Simulation summary

Calculations on suolunite (Ca2Si2O5(OH)2·H2O) with r²SCAN yield a vibrational free energy F_vib at T = 50 K of 139 meV per atom, a vibrational free energy F_vib at T = 100 K of 138 meV per atom, a vibrational free energy F_vib at T = 200 K of 132 meV per atom, a vibrational free energy F_vib at T = 298 K of 120 meV per atom, a vibrational free energy F_vib at T = 600 K of 57 meV per atom and a vibrational free energy F_vib at T = 1000 K of -73 meV per atom. With r²SCAN, we obtain for xenotime-type LuPO4 a vibrational free energy F_vib at T = 50 K of 89 meV per atom, a vibrational free energy F_vib at T = 100 K of 88 meV per atom, a vibrational free energy F_vib at T = 200 K of 81 meV per atom, a vibrational free energy F_vib at T = 298 K of 67 meV per atom, a vibrational free energy F_vib at T = 600 K of -7 meV per atom and a vibrational free energy F_vib at T = 1000 K of -157 meV per atom. Calculations on hexagonal La2OSeF2 (P6_3/m, #176) with r²SCAN yield a vibrational free energy F_vib at T = 50 K of 39 meV per atom, a vibrational free energy F_vib at T = 100 K of 36 meV per atom, a vibrational free energy F_vib at T = 200 K of 20 meV per atom, a vibrational free energy F_vib at T = 298 K of -5 meV per atom, a vibrational free energy F_vib at T = 600 K of -125 meV per atom and a vibrational free energy F_vib at T = 1000 K of -343 meV per atom. With r²SCAN, we obtain for tetragonal YBi2O4Cl (P4/mmm, #123) a vibrational free energy F_vib at T = 50 K of 49 meV per atom, a vibrational free energy F_vib at T = 100 K of 46 meV per atom, a vibrational free energy F_vib at T = 200 K of 31 meV per atom, a vibrational free energy F_vib at T = 298 K of 8 meV per atom, a vibrational free energy F_vib at T = 600 K of -102 meV per atom and a vibrational free energy F_vib at T = 1000 K of -307 meV per atom. With r²SCAN, we obtain for orthorhombic Sr4AlTaO8 (Cmmm, #65) a vibrational free energy F_vib at T = 50 K of 59 meV per atom, a vibrational free energy F_vib at T = 100 K of 57 meV per atom, a vibrational free energy F_vib at T = 200 K of 46 meV per atom, a vibrational free energy F_vib at T = 298 K of 27 meV per atom, a vibrational free energy F_vib at T = 600 K of -68 meV per atom and a vibrational free energy F_vib at T = 1000 K of -251 meV per atom. With r²SCAN, we obtain for tetragonal LaCoIn5 (P4/mmm, #123) a vibrational free energy F_vib at T = 50 K of 19 meV per atom, a vibrational free energy F_vib at T = 100 K of 13 meV per atom, a vibrational free energy F_vib at T = 200 K of -14 meV per atom, a vibrational free energy F_vib at T = 298 K of -54 meV per atom, a vibrational free energy F_vib at T = 600 K of -218 meV per atom and a vibrational free energy F_vib at T = 1000 K of -496 meV per atom. With r2SCAN+U, we obtain for orthorhombic Bi2Fe4O9 (Pbam, #55) a vibrational free energy F_vib at T = 50 K of 61 meV per atom, a vibrational free energy F_vib at T = 100 K of 59 meV per atom, a vibrational free energy F_vib at T = 200 K of 48 meV per atom, a vibrational free energy F_vib at T = 298 K of 29 meV per atom, a vibrational free energy F_vib at T = 600 K of -65 meV per atom and a vibrational free energy F_vib at T = 1000 K of -247 meV per atom. With r²SCAN, we obtain for monoclinic Cu2MgIn2S5 (Cm, #8) a vibrational free energy F_vib at T = 50 K of 37 meV per atom, a vibrational free energy F_vib at T = 100 K of 33 meV per atom, a vibrational free energy F_vib at T = 200 K of 14 meV per atom, a vibrational free energy F_vib at T = 298 K of -14 meV per atom, a vibrational free energy F_vib at T = 600 K of -142 meV per atom and a vibrational free energy F_vib at T = 1000 K of -371 meV per atom. Calculations on orthorhombic InSbS4 (Imma, #74) with r²SCAN yield a vibrational free energy F_vib at T = 50 K of 37 meV per atom, a vibrational free energy F_vib at T = 100 K of 34 meV per atom, a vibrational free energy F_vib at T = 200 K of 18 meV per atom, a vibrational free energy F_vib at T = 600 K of -131 meV per atom and a vibrational free energy F_vib at T = 1000 K of -353 meV per atom. Calculations on wolframite-type ScNbO4 (P2/c, #13) with r²SCAN yield a vibrational free energy F_vib at T = 50 K of 71 meV per atom, a vibrational free energy F_vib at T = 100 K of 70 meV per atom, a vibrational free energy F_vib at T = 200 K of 62 meV per atom, a vibrational free energy F_vib at T = 298 K of 48 meV per atom, a vibrational free energy F_vib at T = 600 K of -31 meV per atom and a vibrational free energy F_vib at T = 1000 K of -190 meV per atom. Calculations on Heusler Ni2ZrGa (Fm-3m, #225) with r²SCAN yield a vibrational free energy F_vib at T = 50 K of 27 meV per atom, a vibrational free energy F_vib at T = 100 K of 22 meV per atom, a vibrational free energy F_vib at T = 200 K of 0.0 meV per atom, a vibrational free energy F_vib at T = 298 K of -33 meV per atom, a vibrational free energy F_vib at T = 600 K of -177 meV per atom and a vibrational free energy F_vib at T = 1000 K of -428 meV per atom. With r2SCAN+U, we obtain for NiSeO2 (P1) a vibrational free energy F_vib at T = 50 K of 56 meV per atom, a vibrational free energy F_vib at T = 100 K of 53 meV per atom, a vibrational free energy F_vib at T = 200 K of 40 meV per atom, a vibrational free energy F_vib at T = 298 K of 18 meV per atom, a vibrational free energy F_vib at T = 600 K of -87 meV per atom and a vibrational free energy F_vib at T = 1000 K of -282 meV per atom. With r²SCAN, we obtain for monoclinic MgGe(PO4)2 (C2/m, #12) a vibrational free energy F_vib at T = 50 K of 97 meV per atom, a vibrational free energy F_vib at T = 100 K of 96 meV per atom, a vibrational free energy F_vib at T = 200 K of 91 meV per atom, a vibrational free energy F_vib at T = 298 K of 80 meV per atom, a vibrational free energy F_vib at T = 600 K of 17 meV per atom and a vibrational free energy F_vib at T = 1000 K of -119 meV per atom. With r²SCAN, we obtain for orthorhombic Hf3AlN (Cmcm, #63) a vibrational free energy F_vib at T = 50 K of 43 meV per atom, a vibrational free energy F_vib at T = 100 K of 40 meV per atom, a vibrational free energy F_vib at T = 200 K of 25 meV per atom, a vibrational free energy F_vib at T = 298 K of 0.0 meV per atom, a vibrational free energy F_vib at T = 600 K of -117 meV per atom and a vibrational free energy F_vib at T = 1000 K of -331 meV per atom. Calculations on orthorhombic SrCaZnP2 (Cmc2_1, #36) with r²SCAN yield a vibrational free energy F_vib at T = 50 K of 34 meV per atom, a vibrational free energy F_vib at T = 100 K of 30 meV per atom, a vibrational free energy F_vib at T = 200 K of 13 meV per atom, a vibrational free energy F_vib at T = 298 K of -15 meV per atom, a vibrational free energy F_vib at T = 600 K of -142 meV per atom and a vibrational free energy F_vib at T = 1000 K of -371 meV per atom. With r²SCAN, we obtain for Na3NiH5 (Cmcm) a vibrational free energy F_vib at T = 50 K of 111 meV per atom, a vibrational free energy F_vib at T = 100 K of 109 meV per atom, a vibrational free energy F_vib at T = 200 K of 99 meV per atom, a vibrational free energy F_vib at T = 298 K of 83 meV per atom, a vibrational free energy F_vib at T = 600 K of 2 meV per atom and a vibrational free energy F_vib at T = 1000 K of -152 meV per atom. With r²SCAN, we obtain for KAgNpS3 (Cmcm) a vibrational free energy F_vib at T = 50 K of 29 meV per atom, a vibrational free energy F_vib at T = 100 K of 24 meV per atom, a vibrational free energy F_vib at T = 200 K of 2 meV per atom, a vibrational free energy F_vib at T = 298 K of -31 meV per atom, a vibrational free energy F_vib at T = 600 K of -175 meV per atom and a vibrational free energy F_vib at T = 1000 K of -425 meV per atom. With r2SCAN+U+rVV10, we obtain for C4H6Mn2O6 (P21/c) a vibrational free energy F_vib at T = 50 K of 171 meV per atom, a vibrational free energy F_vib at T = 100 K of 169 meV per atom, a vibrational free energy F_vib at T = 200 K of 163 meV per atom, a vibrational free energy F_vib at T = 298 K of 151 meV per atom, a vibrational free energy F_vib at T = 600 K of 90 meV per atom and a vibrational free energy F_vib at T = 1000 K of -32 meV per atom. Calculations on monoclinic C2H8CaO6P2 (C2/c, #15) with r2SCAN+rVV10 yield a vibrational free energy F_vib at T = 50 K of 181 meV per atom, a vibrational free energy F_vib at T = 100 K of 180 meV per atom, a vibrational free energy F_vib at T = 200 K of 173 meV per atom, a vibrational free energy F_vib at T = 298 K of 162 meV per atom, a vibrational free energy F_vib at T = 600 K of 106 meV per atom and a vibrational free energy F_vib at T = 1000 K of -10 meV per atom. Calculations on VSi2 (Fddd) with r²SCAN yield a vibrational free energy F_vib at T = 50 K of 58 meV per atom, a vibrational free energy F_vib at T = 100 K of 57 meV per atom, a vibrational free energy F_vib at T = 200 K of 50 meV per atom, a vibrational free energy F_vib at T = 298 K of 35 meV per atom and a vibrational free energy F_vib at T = 600 K of -49 meV per atom. With r²SCAN, we obtain for monoclinic BaTi2F10 (C2/c, #15) a vibrational free energy F_vib at T = 50 K of 55 meV per atom, a vibrational free energy F_vib at T = 100 K of 53 meV per atom, a vibrational free energy F_vib at T = 200 K of 40 meV per atom, a vibrational free energy F_vib at T = 298 K of 20 meV per atom, a vibrational free energy F_vib at T = 600 K of -82 meV per atom and a vibrational free energy F_vib at T = 1000 K of -274 meV per atom. With r²SCAN, we obtain for hexagonal SrO (P6_3/mmc, #194) a vibrational free energy F_vib at T = 50 K of 42 meV per atom, a vibrational free energy F_vib at T = 100 K of 39 meV per atom, a vibrational free energy F_vib at T = 200 K of 26 meV per atom, a vibrational free energy F_vib at T = 298 K of 2 meV per atom, a vibrational free energy F_vib at T = 600 K of -111 meV per atom and a vibrational free energy F_vib at T = 1000 K of -319 meV per atom. With r2SCAN+rVV10, we obtain for trigonal Cs3Ca2MgCl9 (P-3m1, #164) a vibrational free energy F_vib at T = 50 K of 24 meV per atom, a vibrational free energy F_vib at T = 100 K of 18 meV per atom, a vibrational free energy F_vib at T = 200 K of -8 meV per atom, a vibrational free energy F_vib at T = 298 K of -45 meV per atom, a vibrational free energy F_vib at T = 600 K of -203 meV per atom and a vibrational free energy F_vib at T = 1000 K of -471 meV per atom. Calculations on SrIn2 (P63/mmc) with r²SCAN yield a vibrational free energy F_vib at T = 50 K of 18 meV per atom, a vibrational free energy F_vib at T = 100 K of 11 meV per atom, a vibrational free energy F_vib at T = 200 K of -18 meV per atom, a vibrational free energy F_vib at T = 298 K of -59 meV per atom, a vibrational free energy F_vib at T = 600 K of -229 meV per atom and a vibrational free energy F_vib at T = 1000 K of -514 meV per atom.